Formula  Symmetry  Theory  Remark  Longitudinal wave velocity of the polycrystalline aggregate [km s⁻¹]  Shear sound speed (polycrystalline) [km s⁻¹]  Debye characteristic temperature from elastic data [K]
Sn3SiGe  No. 44  PET-OMAD-S (machine-learned potential)  -  3.883  2.062  224.2
ScY2N2  No. 8  DFT (PBEsol)  -  6.063  3.394  441.2
Ag3Cu3O2  No. 1  DFT (PBEsol)  -  4.445  1.926  277.7
NiSr2O4  No. 227  SevenNet-l3i5 (machine-learned potential)  -  5.413  2.559  341.5
D03 YMg3  -  PET-OMAD-S (machine-learned potential)  -  4.983  2.877  330.6
TiRhAs  F-43m  PET-OMAD-S (machine-learned potential)  -  5.742  2.723  358.2
CoIrSr  No. 74  DFT (PBEsol)  -  3.920  1.808  233.9
HfZr2BC  C2/c  DFT (PBEsol)  doubtful: it relaxed to a cell whose proportions differ from the given one's by over 8%  5.946  3.489  459.6
Co3BSn  No. 221  MACE-MPA-0 (machine-learned potential)  -  5.745  3.038  447.3
AlCo2Ta  No. 225  PET-OMat-S (machine-learned potential)  -  5.607  3.035  427.4